## CaMgPb2P4 [No. 121]
r2SCAN meta-GGA results
volume of the conventional unit cell: 457.6 Å³
number of atoms in the cell: 16
volume per atom: 28.60 Å³

## Ca4Sn6AlZn [P1]
PET-OMat-S (machine-learned potential) results
unit cell volume: 323.9 Å³
number of formula units Z: 1
volume per atom: 26.99 Å³

## MnMoGe2 [No. 4]
GGA-PBE results
volume of the unit cell: 119.1 Å³
number of formula units Z: 2

## Sc2Au2SnGe [No. 115]
DFT-LDA results
volume of the unit cell (6 atoms): 122.9 Å³